DFT results

orthorhombic Ca2MgMoN4 (Pmn21) by r2SCAN → strongest infrared line wavenumber 625 cm-1, intensity of the strongest IR band 2091 km/mol, total intensity of the IR-active modes 8345 km/mol, maximum polar LO phonon wavenumber 902 cm-1
trigonal Mg4V2O9 (P-3c1) by r2SCAN → strongest infrared line wavenumber 613 cm-1, intensity of the strongest IR band 3717 km/mol, total intensity of the IR-active modes 15485 km/mol, maximum polar LO phonon wavenumber 823 cm-1